1. CdHg4S4Se (R3m): PET-MAD-S 1.6 (machine-learned potential) unit cell volume (hexagonal axes) 800.4 Å³, number of atoms in the cell 30